crystal & symmetry & theory & result \\
\hline
cubic K$_3$HTe & Pm$\bar{3}$m, cubic & r2SCAN+rVV10 & field gradient Vzz (K) -1.55 ×10²¹ V/m²; field gradient's asymmetry (K) 0.00; quadrupole coupling size (K) 2.26 MHz; highest NQR line (K) 1.13 MHz; field gradient Vzz (H) 0.00 ×10²¹ V/m²; field gradient Vzz (Te) 0.00 ×10²¹ V/m² \\
Li4Co3Fe(PO4)4 & Pm & r2SCAN+U & field gradient Vzz (Fe) 17.1 ×10²¹ V/m²; field gradient's asymmetry (Fe) 0.38 \\
tetragonal Rb$_2$SeBr$_2$Cl$_4$ & I4/mmm, tetragonal & r2SCAN+rVV10 & field gradient Vzz (Br) 46.7 ×10²¹ V/m²; field gradient's asymmetry (Br) 0.00; quadrupole coupling size (Br) 348 MHz; highest NQR line (Br) 174 MHz; field gradient Vzz (Cl) 21.1 ×10²¹ V/m²; field gradient's asymmetry (Cl) 0.03 \\
monoclinic Na$_5$NpO$_6$ & C2/m, monoclinic & DFT (r2SCAN) & field gradient Vzz (Np) 13.1 ×10²¹ V/m²; field gradient's asymmetry (Np) 0.53 \\
Y2H2BrCl3 & P3m1 & r2SCAN+rVV10 & field gradient Vzz (Br) 5.45 ×10²¹ V/m²; field gradient's asymmetry (Br) 0.00; quadrupole coupling size (Br) 40.7 MHz; highest NQR line (Br) 20.3 MHz \\
La2Cu4GaSi3 & P-4m2 & DFT (r2SCAN) & field gradient Vzz (La) 6.10 ×10²¹ V/m²; field gradient's asymmetry (La) 0.47; quadrupole coupling size (La) 30.4 MHz; highest NQR line (La) 6.36 MHz; field gradient Vzz (Ga) -8.77 ×10²¹ V/m²; field gradient's asymmetry (Ga) 0.00 \\
trigonal CaZnSbH & P3m1, trigonal & DFT (r2SCAN) & field gradient Vzz (Ca) 1.03 ×10²¹ V/m²; field gradient's asymmetry (Ca) 0.00; quadrupole coupling size (Ca) 1.02 MHz; highest NQR line (Ca) 0.218 MHz; field gradient Vzz (Zn) -1.89 ×10²¹ V/m²; field gradient's asymmetry (Zn) 0.00 \\
Al2SnTe & I-42d & r2SCAN+rVV10 & field gradient Vzz (Te) 0.93 ×10²¹ V/m²; field gradient's asymmetry (Te) 0.00 \\
monoclinic CsRhH$_4$ & C2/c, monoclinic & DFT (r2SCAN) & field gradient Vzz (Cs) 8.08 ×10²¹ V/m²; field gradient's asymmetry (Cs) 0.97; quadrupole coupling size (Cs) 0.670 MHz; highest NQR line (Cs) 0.129 MHz; field gradient Vzz (Rh) -8.83 ×10²¹ V/m²; field gradient's asymmetry (Rh) 0.28 \\
monoclinic LiErP$_4$O$_{12}$ & C2/c, monoclinic & DFT (r2SCAN) & field gradient Vzz (Li) -0.181 ×10²¹ V/m²; field gradient's asymmetry (Li) 0.31; quadrupole coupling size (Li) 0.175 MHz; highest NQR line (Li) 0.089 MHz \\
tetragonal C$_{10}$H$_6$CdN$_{12}$ & I4$_1$/amd, tetragonal & r2SCAN+rVV10 & field gradient Vzz (Cd) 9.60 ×10²¹ V/m²; field gradient's asymmetry (Cd) 0.00 \\
monoclinic RbNiPuSe$_3$ & P2$_1$/m, monoclinic & r2SCAN+rVV10 & field gradient Vzz (Rb) -2.50 ×10²¹ V/m²; field gradient's asymmetry (Rb) 0.19; quadrupole coupling size (Rb) 8.07 MHz; highest NQR line (Rb) 4.06 MHz; field gradient Vzz (Ni) 4.44 ×10²¹ V/m²; field gradient's asymmetry (Ni) 0.08 \\
tetragonal CaLa$_2$GeN & P4/mmm, tetragonal & DFT (r2SCAN) & field gradient Vzz (Ca) -8.14 ×10²¹ V/m²; field gradient's asymmetry (Ca) 0.00; quadrupole coupling size (Ca) 8.03 MHz; highest NQR line (Ca) 1.72 MHz; field gradient Vzz (La) -29.2 ×10²¹ V/m²; field gradient's asymmetry (La) 0.02 \\
monoclinic LaAgC & C2/m, monoclinic & DFT (r2SCAN) & field gradient Vzz (La) -7.46 ×10²¹ V/m²; field gradient's asymmetry (La) 0.20; quadrupole coupling size (La) 37.2 MHz; highest NQR line (La) 7.93 MHz; field gradient Vzz (Ag) 9.47 ×10²¹ V/m²; field gradient's asymmetry (Ag) 0.56 \\
trigonal Sr$_3$Al$_2$ZrO$_9$ & P$\bar{3}$m1, trigonal & DFT (r2SCAN) & field gradient Vzz (Al) 0.16 ×10²¹ V/m²; field gradient's asymmetry (Al) 0.00; quadrupole coupling size (Al) 0.581 MHz; highest NQR line (Al) 0.174 MHz; field gradient Vzz (Zr) -2.64 ×10²¹ V/m²; field gradient's asymmetry (Zr) 0.00 \\
tetragonal MnZrSnO$_6$ & P4$_2$nm, tetragonal & r2SCAN+U & field gradient Vzz (Mn) -0.60 ×10²¹ V/m²; field gradient's asymmetry (Mn) 0.97; quadrupole coupling size (Mn) 4.75 MHz; highest NQR line (Mn) 1.26 MHz; field gradient Vzz (Zr) 6.82 ×10²¹ V/m²; field gradient's asymmetry (Zr) 0.46 \\
monoclinic AgIn & P2$_1$/m, monoclinic & DFT (r2SCAN) & field gradient Vzz (Ag) 5.54 ×10²¹ V/m²; field gradient's asymmetry (Ag) 0.03; field gradient Vzz (In) 3.77 ×10²¹ V/m²; field gradient's asymmetry (In) 0.72; quadrupole coupling size (In) 70.3 MHz; highest NQR line (In) 11.2 MHz \\
rhombohedral NaAgSn$_2$Br$_6$ & R3, rhombohedral & r2SCAN+rVV10 & field gradient Vzz (Na) 0.21 ×10²¹ V/m²; field gradient's asymmetry (Na) 0.00; quadrupole coupling size (Na) 0.529 MHz; highest NQR line (Na) 0.264 MHz; field gradient Vzz (Ag) 2.09 ×10²¹ V/m²; field gradient's asymmetry (Ag) 0.00 \\
monoclinic AlSbSe$_4$ & C2/m, monoclinic & r2SCAN+rVV10 & field gradient Vzz (Al) 0.19 ×10²¹ V/m²; field gradient's asymmetry (Al) 0.79; quadrupole coupling size (Al) 0.661 MHz; highest NQR line (Al) 0.181 MHz; field gradient Vzz (Sb) -5.39 ×10²¹ V/m²; field gradient's asymmetry (Sb) 0.26 \\
trigonal KLiBe$_2$As$_2$ & P$\bar{3}$m1, trigonal & DFT (r2SCAN) & field gradient Vzz (K) -2.86 ×10²¹ V/m²; field gradient's asymmetry (K) 0.00; quadrupole coupling size (K) 4.18 MHz; highest NQR line (K) 2.09 MHz; field gradient Vzz (Li) 0.00 ×10²¹ V/m²; field gradient Vzz (Be) 0.92 ×10²¹ V/m² \\
rhombohedral BiCd$_2$HfO$_6$ & R3, rhombohedral & DFT (r2SCAN) & field gradient Vzz (Bi) 4.66 ×10²¹ V/m²; field gradient's asymmetry (Bi) 0.00; quadrupole coupling size (Bi) 47.5 MHz; highest NQR line (Bi) 7.92 MHz; field gradient Vzz (Hf) 3.18 ×10²¹ V/m²; field gradient's asymmetry (Hf) 0.00 \\
monoclinic Mo$_2$Ni$_3$Ir$_4$ & C2/m, monoclinic & DFT (r2SCAN) & field gradient Vzz (Mo) 3.19 ×10²¹ V/m²; field gradient's asymmetry (Mo) 0.80; quadrupole coupling size (Mo) 1.70 MHz; highest NQR line (Mo) 0.464 MHz \\
tetragonal La$_4$O$_4$ICl$_3$ & P4mm, tetragonal & r2SCAN+rVV10 & field gradient Vzz (I) 3.06 ×10²¹ V/m²; field gradient's asymmetry (I) 0.00; quadrupole coupling size (I) 51.0 MHz; highest NQR line (I) 15.3 MHz \\
monoclinic LaHoPdTe$_3$ & P2$_1$/m, monoclinic & r2SCAN+rVV10 & field gradient Vzz (La) 6.93 ×10²¹ V/m²; field gradient's asymmetry (La) 0.72; quadrupole coupling size (La) 34.5 MHz; highest NQR line (La) 6.98 MHz; field gradient Vzz (Pd) 1.16 ×10²¹ V/m²; field gradient's asymmetry (Pd) 0.70 \\